Pr2Cu5Al5 [Pmmm] by r2SCAN, for the best-conducting or the mean polarisation (remark: above a zero of ε1 at 1.16 eV that is too damped to count) => energy of the lowest-lying plasmon mode for the most conducting or the mean polarization 14.26 eV
GaSc$_{4}$Te$_{3}$ [P2/c] by r2SCAN+rVV10, for the best-conducting or the mean polarisation (remark: above a zero of ε1 at 0.65 eV that is too damped to count) => energy of the lowest-lying plasmon mode for the most conducting or the mean polarization 16.32 eV
PtTe$_{5}$ [P$\bar{3}$m1] by r2SCAN+rVV10, for the best-conducting or the mean polarisation (remark: above a zero of ε1 at 0.19 eV that is too damped to count) => energy of the lowest-lying plasmon mode for the most conducting or the mean polarization 17.90 eV
SnTa$_{2}$ [I4/mmm] by r2SCAN, for the best-conducting or the mean polarisation (remark: above a zero of ε1 at 0.74 eV that is too damped to count) => energy of the lowest-lying plasmon mode for the most conducting or the mean polarization 19.75 eV